r2SCAN predicts that paracostibite (cobalt sulfoantimonide) has a r.m.s. amplitude of vibration of cobalt parallel to the a axis at 298 K of 0.059 Å, a Co rms displacement from equilibrium along b, ⟨u_b²⟩^(1/2), at 298 K of 0.060 Å, a √⟨u_c²⟩ of Co at 298 K of 0.060 Å, a r.m.s. amplitude of vibration of antimony parallel to the a axis at 298 K of 0.061 Å, a Sb rms displacement from equilibrium along b, ⟨u_b²⟩^(1/2), at 298 K of 0.061 Å and a √⟨u_c²⟩ of Sb at 298 K of 0.063 Å.
r²SCAN+SOC predicts that chalcopyrite magnesium silicon diphosphide has a ratio of a-axis electrical conductivity to relaxation time at 900 K without doping of 0.00025 ×10¹⁸ per Ω m s and an intrinsic σ/τ along c at 900 K of 0.00024 ×10¹⁸ per Ω m s.
WC gives Ag7Al (P-1) a calculated bandgap energy of 0.0 eV.
r²SCAN+rVV10 gives AgVO3·H2O (Pnma) an elastic constant C11 of 27.0 GPa, an elastic constant C12 of 30.2 GPa, an elastic constant C13 of 11.1 GPa, an elastic constant C22 of 122 GPa, an elastic constant C23 of 20.2 GPa and an elastic constant C33 of 47.9 GPa.
r²SCAN+U predicts that Cr2TiV2O10 (P21/m) has a shear elastic modulus of 69 GPa and a modulus of elasticity of 176 GPa.
r2SCAN predicts that Bi2O5Ti (Cmc2_1) has a mass per unit volume of 7.30 g/cc, an E_hull (compound itself excluded from the hull) of 13 meV per atom and a cohesive energy per atom of 4.98 eV/atom.
r2SCAN predicts that Al8LuMn4 (I4/mmm) has a formation energy from the elements of -0.4 eV/atom.
r2SCAN gives La3AgO6 (P2/m) an E above hull of 0.0 meV per atom, a cohesive energy per atom of 6.03 eV/atom and a mass per unit volume of 6.65 g/cc.
r2SCAN predicts that GaNi4Zn5 (C2/m) (remark: metallic, and in good metals electrons carry most of the heat) has a K/μ of 2.60, a compressional wave velocity of 4.93 km s⁻¹, a transverse elastic wave velocity v_t of 2.49 km s⁻¹, a Debye-averaged speed of sound of 2.79 km s⁻¹, a Debye temperature θ_D of 353 K and an amorphous limit of the lattice thermal conductivity of 1.0 W/(m K).
r2SCAN gives Al2CaN4Si (Pmn2_1) (calculated at 300 K) a median mean free path of heat carriers of 180 nm, a median group velocity v_g of the heat carriers of 5.3 km s⁻¹ and a median lifetime of heat-carrying phonons of 30 ps.
r2SCAN gives a configurationally random alloy of CuGaxB1−xS2 (x = 0.5) (I-42d) a mixing enthalpy ΔH_mix of 33.6 meV per atom, an interaction parameter Ω of 0.538 eV per shared site, a mass per unit volume of 4.29 g/cc and an excess volume over the linear Vegard interpolation between end members of 0.1 %.
r2SCAN predicts that Au3IrMg4 (P4/mmm) (remark: metallic, and in good metals electrons carry most of the heat) has a K/μ of 2.26, a compressional wave velocity of 3.91 km s⁻¹, a transverse elastic wave velocity v_t of 2.06 km s⁻¹, a Debye-averaged speed of sound of 2.31 km s⁻¹, a Debye temperature θ_D of 269 K and an amorphous limit of the lattice thermal conductivity of 0.68 W/(m K).
r2SCAN gives PtSi3Y (I4mm) a DOS at the Fermi level (SOC included) of 0.30 per eV per atom and a cohesion energy calculated with SO coupling of 5.40 eV/atom.
r2SCAN predicts that Ag3S3Te (P2_1/m) has a DOS at E_F of 0.27 per eV per atom.
r²SCAN+rVV10 predicts that TiSbS3 (Pnma) has a Ti 3d PDOS at E_F (states/eV/Ti atom) of 0.73, a Sb 5s PDOS at E_F (states/eV/Sb atom) of 0.004, a Sb 5p PDOS at E_F (states/eV/Sb atom) of 0.077 and a S 3p PDOS at E_F (states/eV/S atom) of 0.038.
r2SCAN gives Ba3N3Ru (P6_3/m) a bulk modulus B of 48 GPa.
HSE06 predicts that RbTlIrF6 (P-31c) has a calculated E_g^dir of 2.14 eV.
r²SCAN+rVV10 gives the (110) surface of Yb4As3 (I-43d) (ending in As over YbAs) an E_vac − E_F of 4.5 eV.
r2SCAN predicts that 3R-AgO2Rh has an average linear thermal expansion coefficient at 1000 K of 8.0 ×10⁻⁶ K⁻¹ and an average linear thermal expansion coefficient at 1300 K of 8.1 ×10⁻⁶ K⁻¹.
r²SCAN with HSE06 band edges predicts that Sr vacancy in Sr2MgTeO6 (C2/m) has a (-1/-2) thermodynamic transition level above the valence band edge of 1.34 eV and a (-1/-2) thermodynamic transition level below the conduction band edge of 3.24 eV.
r²SCAN+rVV10, for the best-conducting or the mean polarisation predicts that Pd2Zr (I4/mmm) (remark: above a zero of ε1 at 1.64 eV that is too damped to count) has a lowest plasmon resonance energy (max-conductivity or avg. polarization) of 10.76 eV.
r2SCAN predicts that Al4GaTi (Cmc2_1) has a ħω_p of 3.85 eV, a root mean square (RMS) electron velocity on the Fermi surface of 4.35 ×10⁵ m/s, a ρλ of 15.3 ×10⁻¹⁶ Ω m², a smallest principal plasma frequency of 3.33 eV, a largest principal value of ω_p of 4.28 eV and a ρ × λ (best axis) of 12.7 ×10⁻¹⁶ Ω m².
HSE06+SOC gives an AlxGa1−xP (x = 0.0625)/GaP1−xSbx (x = 0.125) heterostructure, coherently strained to (110)-oriented In0.0625Al0.9375P a conduction band offset E_c(second layer) − E_c(first layer) of -0.013 eV, a valence band offset E_v(first layer) − E_v(second layer) of -0.412 eV, a calculated E_g(first layer) of 2.180 eV and a calculated E_g(second layer) of 1.755 eV.
HSE06 predicts that MgMn2Sc3 (P4/mmm) (remark: doubtful: it relaxed to a cell whose proportions differ from the given one's by over 8%) has a mean density of states in a window of roughly ±0.2 eV centred on E_F of 0.656 states/eV per atom, a spin polarization near the Fermi level of -3.49 %, a modulus of rigidity (Hill average) of 40.63 GPa, a polycrystalline Young's modulus (Hill) of 98.75 GPa, a C11 of 92.50 GPa and a C12 of 38.49 GPa.